First-principles data

Ga2Zn4Hf3 [C2/m] | r²SCAN | CIELAB lightness 75 | a* coordinate in CIELAB color space -1 | b* 6 | chroma (C*ab) 6
Zn2Ru3Nb2 [C2/m] | r²SCAN | CIELAB lightness 80 | a* coordinate in CIELAB color space 1 | b* -1 | chroma (C*ab) 2
ZrRu4Ga3 [R-3m] | r²SCAN | CIELAB lightness 74 | a* coordinate in CIELAB color space -2 | b* 1 | chroma (C*ab) 3
NaZn4Sb3 [P63/mmc] | r²SCAN | CIELAB lightness 72 | a* coordinate in CIELAB color space -2 | b* -5 | chroma (C*ab) 6
Lu3Ru2Cu [P4/mmm] | r²SCAN | CIELAB lightness 75 | a* coordinate in CIELAB color space -4 | b* 3 | chroma (C*ab) 5
SnPd2Li3 [Fddd] | r²SCAN | CIELAB lightness 81 | a* coordinate in CIELAB color space 1 | b* 13 | chroma (C*ab) 13
Zn2Ag2Mg [C2/m] | r²SCAN | CIELAB lightness 88 | a* coordinate in CIELAB color space -1 | b* -2 | chroma (C*ab) 2
V5GeSi2 [I4/mcm] | r²SCAN | CIELAB lightness 77 | a* coordinate in CIELAB color space 0.00 | b* 3 | chroma (C*ab) 3
ZnAuCuMg3Y3 [P-6] | r²SCAN | CIELAB lightness 85 | a* coordinate in CIELAB color space -3 | b* 9 | chroma (C*ab) 9
Au4Mg7Sr3 [C2/m] | r²SCAN | CIELAB lightness 89 | a* coordinate in CIELAB color space -1 | b* 4 | chroma (C*ab) 4
AgPd2As [P4/mmm] | r²SCAN | CIELAB lightness 80 | a* coordinate in CIELAB color space 3 | b* 5 | chroma (C*ab) 6
AlInSc4N2 [P-6m2] | r²SCAN | CIELAB lightness 75 | a* coordinate in CIELAB color space -4 | b* 4 | chroma (C*ab) 5
Zn2Au4La [I4/mmm] | r²SCAN | CIELAB lightness 81 | a* coordinate in CIELAB color space 1 | b* 1 | chroma (C*ab) 1
Ca4Rh2Zn3 [C2/m] | r²SCAN | CIELAB lightness 76 | a* coordinate in CIELAB color space 3 | b* 5 | chroma (C*ab) 6
PdCsH2 [Cmcm] | r²SCAN | CIELAB lightness 45 | a* coordinate in CIELAB color space -1 | b* -1 | chroma (C*ab) 1
La2Ni4Sb3As [P-4m2] | r²SCAN | CIELAB lightness 75 | a* coordinate in CIELAB color space -2 | b* 7 | chroma (C*ab) 7
Ag2Pd6BAs [R-3] | r²SCAN | CIELAB lightness 78 | a* coordinate in CIELAB color space -1 | b* 1 | chroma (C*ab) 1
BiSnIn6 [P4/mmm] | r²SCAN | CIELAB lightness 93 | a* coordinate in CIELAB color space 0.00 | b* 0.00 | chroma (C*ab) 1
CrMo2Ti [F-43m] | r²SCAN | CIELAB lightness 82 | a* coordinate in CIELAB color space 0.00 | b* 3 | chroma (C*ab) 3
BiPd6Ce [P4/mmm] | r²SCAN | CIELAB lightness 77 | a* coordinate in CIELAB color space -1 | b* -2 | chroma (C*ab) 2
Ga3Pd4Ca2Ge [P-4m2] | r²SCAN | CIELAB lightness 88 | a* coordinate in CIELAB color space -1 | b* 11 | chroma (C*ab) 11
Rh2NiY2Si3 [Amm2] | r²SCAN | CIELAB lightness 76 | a* coordinate in CIELAB color space 2 | b* 8 | chroma (C*ab) 9
MgY3N [Pmmm] | r²SCAN | CIELAB lightness 78 | a* coordinate in CIELAB color space -3 | b* 8 | chroma (C*ab) 9
BaB6 [Pm-3m] | r²SCAN | CIELAB lightness 63 | a* coordinate in CIELAB color space 0.00 | b* 1 | chroma (C*ab) 1